DFT results

compound	space group	theory	result
Bi5O2S5	C2/m	r2SCAN	average atomic basin volume of bismuth from Bader analysis 22.4 Å3; average atomic basin volume of oxygen from Bader analysis 15.4 Å3; average atomic basin volume of sulfur from Bader analysis 26.6 Å3
Ce2CrIrP2O2	P-4m2	r2SCAN	average atomic basin volume of cerium from Bader analysis 17.6 Å3; average atomic basin volume of chromium from Bader analysis 10.7 Å3; average atomic basin volume of iridium from Bader analysis 20.1 Å3; average atomic basin volume of phosphorus from Bader analysis 19.8 Å3; average atomic basin volume of oxygen from Bader analysis 12.1 Å3
RhY6O12	R-3	r2SCAN	average atomic basin volume of yttrium from Bader analysis 12.4 Å3; average atomic basin volume of rhodium from Bader analysis 10.0 Å3; average atomic basin volume of oxygen from Bader analysis 14.2 Å3
VNiRhPt	I-4m2	r2SCAN	average atomic basin volume of vanadium from Bader analysis 9.0 Å3; average atomic basin volume of nickel from Bader analysis 10.8 Å3; average atomic basin volume of rhodium from Bader analysis 15.1 Å3; average atomic basin volume of platinum from Bader analysis 17.5 Å3